Calculations on the (001) surface of Lu₅Pd₄Si₆ in C2/m (slab: large) with RPBE yield an E_ads(C) from RPBE of 2.57 eV.

With RPBE, we obtain for the (0001) surface of Pt10Au5B2 in P31m (slab: large) an E_ads(C) from RPBE of 3.28 eV, a DFT-RPBE CH₃ adsorption energy of 0.69 eV and a difference in adsorption energy (C minus CH₃) calculated with the RPBE functional of 2.58 eV.